Within r²SCAN, LiHCl2 (R-3m) is found to have a theoretical lowest direct bandgap of 6.80 eV.
TcRb<sub>2</sub>I<sub>6</sub> (Fm-3m, #225) was studied in r2SCAN+rVV10, where its magnetic moment per atom equals 0.00 μ_B/atom.